Formula & Symmetry & Method & Remark & Result \\
\hline
CuFeBr2I2 & P1 & r²SCAN+rVV10 & doubtful & hole mass (harmonic mean over directions) 1.582 m_e \\
orthorhombic Nb1 Pt2 Ru1 Ta2 & Pmma, orthorhombic & r2SCAN meta-GGA & - & sizes of spin moments (with spin-orbit coupling, Nb) 0.29 μB \\